Mo2SiSe2S4 (space group P3m1) by optB86b-vdW => total magnetization 0.00 μB per formula unit